Simulation summary

| Crystal | Space group | Functional | Result |
|---|---|---|---|
| Mg₅Y₃ | I4/mmm | SOGGA11 | volume of the unit cell (16 atoms) 447.2 Å³ |
| Ni3Sn4 | P-1 | DFT-r2SCAN | volume of the unit cell 124.1 Å³; number of formula units Z 1 |
| Cd₃SeTe₂ | P3m1 | Stillinger-Weber (force field) | volume of the unit cell (Z = 1) 190.8 Å³; volume per atom 31.79 Å³ |
| In₂AlAs₂Sb | Imm2 | DFT-PBE | volume of the unit cell 357.4 Å³; number of atoms in the cell 12 |
| K₄Li₃Tl₂Ga₃F₁₈ | Immm | DFT-r2SCAN | volume of the unit cell 775.2 Å³; number of formula units Z 2 |
| Au₂RuSe₃ | Pm | r²SCAN+rVV10 | volume of the unit cell 1548 Å³; number of atoms in the cell 78 |
| In3GaP4 | P-43m | AM05 | volume of the unit cell 195.6 Å³; number of formula units Z 1 |
| Mo2CoNi | P4/mmm | PET-OMat-S (machine-learned potential) | volume of the unit cell 53.04 Å³; number of atoms in the cell 4; volume per atom 13.26 Å³ |
| C₂H₉N₄O₄As | Cc | HSE06+D3 | volume of the unit cell 735.2 Å³; number of formula units Z 4 |
| Li₂HPO₃·H₂O | P2₁/c | r²SCAN+rVV10 | volume of the unit cell 743.2 Å³; number of formula units Z 8 |
| MgScPdSn | F-43m | DFT-HSE06 | volume of the unit cell (16 atoms) 310.8 Å³; volume per atom 19.43 Å³ |
| Ti₂OsPd | Fm-3m | DFT-PBE | volume of the unit cell 245.4 Å³; number of formula units Z 4 |